amorphous HfO2, Ru on Hf's site, mean over sites, Fermi level at the valence band's top, against hcp Ru and hcp Hf; DFT-r2SCAN (remark: the same calculation in HSE06 failed its lab check; a learned potential made the glass); ΔHf of the defect, charge state +2: 7.26 eV; ΔHf of the defect, charge state +1: 7.49 eV; ΔHf of the defect, charge state 0: 8.87 eV; ΔHf of the defect, charge state -1: 11.05 eV; ΔHf of the defect, charge state -2: 13.80 eV